r²SCAN run on La3NiBi4Te2 (space group P4/nmm) finished: cell volume (20 atoms) = 609.2 Å³
GGA-PBE run on layered perovskite Sr2MoO4 (space group I4/mmm) finished: cell volume = 199.8 Å³, number of atoms in the cell = 14
r²SCAN run on Cd2SSe (space group Cm) finished: cell volume = 217.3 Å³, number of formula units Z = 2
r2SCAN+D3(BJ)-ATM run on BaAuCu (space group P-6m2) finished: cell volume = 78.06 Å³, number of atoms in the cell = 3, volume per atom = 26.02 Å³
revPBE run on CuAu-I ordered InGaAs2 (space group P-4m2) finished: cell volume = 108.9 Å³, number of formula units Z = 1, volume per atom = 27.23 Å³
r²SCAN run on HfTaMo2C4 (space group Pnnm) finished: cell volume = 174.9 Å³, number of atoms in the cell = 16
GGA-PBEsol run on NbTiS4 (space group Pmn2_1) finished: cell volume = 221.9 Å³, number of atoms in the cell = 12
HSEsol run on Na3TaSe3S (space group Cm) finished: cell volume (Z = 2) = 489.3 Å³
r²SCAN run on Y2ScAlO6 (space group R-3) finished: cell volume (hexagonal axes, 30 atoms) = 340.4 Å³, volume per atom = 11.35 Å³
r²SCAN run on Rb2GeTeO6 (space group Imma) finished: cell volume = 558.4 Å³, number of formula units Z = 4
SevenNet-0 (machine-learned potential) run on TaNb3O8F4 (space group Pmm2) finished: cell volume = 253.7 Å³, number of atoms in the cell = 16, volume per atom = 15.86 Å³
rev-vdW-DF2 run on SnGeO3 (space group R-3) finished: cell volume (hexagonal axes, Z = 6) = 457.2 Å³
GGA-PBEsol run on CdAg5Zn2 (space group I4/mmm) finished: cell volume = 262.7 Å³, number of formula units Z = 2
HSE run on Mg2Hg3S4Se (space group R3m) finished: cell volume (hexagonal axes, 30 atoms) = 758.9 Å³
r2SCAN+U run on Ruddlesden-Popper La2CoO4 (space group I4/mmm) finished: cell volume = 191.8 Å³, number of formula units Z = 2, volume per atom = 13.70 Å³
HSE run on La2Ni2AlSi (space group P4mm) finished: cell volume = 126.0 Å³, number of atoms in the cell = 6